DFT results

According to GGA-PBE, hexagonal WTiN2 [P-6m2, hexagonal] has a unit cell volume of 39.54 Å³ and a number of atoms in the cell of 4.
At the r²SCAN+rVV10 level, ScInS2 [R-3m] shows a unit cell volume (hexagonal axes, 12 atoms) of 267.4 Å³.
At the MACE-MPA-0 (machine-learned potential) level, tetragonal Ni2Pd4Ti2B [I4/mmm, tetragonal] shows a unit-cell volume (Z = 2) of 243.7 Å³.
At the r²SCAN level, LiMnP [P4/nmm] shows a unit cell volume of 94.74 Å³ and a number of atoms in the cell of 6.
At the r²SCAN+U level, orthorhombic Cu2Nd2O5 [Pbam, orthorhombic] shows a conventional cell volume (Z = 2) of 216.4 Å³.
At the GGA-PBEsol level, tetragonal AlGa2CdBa [I-4m2, tetragonal] shows a volume of the unit cell of 228.8 Å³ and a number of formula units Z of 2.
At the GGA-PBEsol level, monoclinic Sc3Te2S2 [C2/m, monoclinic] shows a volume of the conventional unit cell (Z = 2) of 334.3 Å³.
According to r²SCAN, rhombohedral Sn2SrAs2 [R-3m, rhombohedral] has a unit cell volume (hexagonal axes) of 420.9 Å³ and a number of atoms in the cell of 15.
According to HSE, cubic PtZrGe [F-43m, cubic] has a unit cell volume (12 atoms) of 232.7 Å³.
At the GGA-PBEsol level, hexagonal CuBr [P6_3mc, hexagonal] shows a conventional cell volume of 87.30 Å³ and a number of formula units Z of 2.
At the r²SCAN level, triclinic AgPtY [P-1, triclinic] shows a cell volume V of 122.7 Å³ and a number of formula units Z of 2.
At the LAK level, CsCl-type PdSc shows a unit cell volume (2 atoms) of 37.48 Å³.
At the HSE level, tetragonal BeZn4S5 [I-4m2, tetragonal] shows a unit-cell volume (Z = 2) of 375.4 Å³.
At the r²SCAN+rVV10 level, orthorhombic Sr2SiSe4 [Ama2, orthorhombic] shows a cell volume (28 atoms) of 791.8 Å³.
According to SCAN+rVV10, tetragonal PdSr2H4 [I4/mmm, tetragonal] has a cell volume (14 atoms) of 205.7 Å³.
At the r²SCAN level, rhombohedral Hf2Lu3N4 [R-3m, rhombohedral] shows a cell volume (hexagonal axes) of 376.4 Å³ and a number of formula units Z of 3.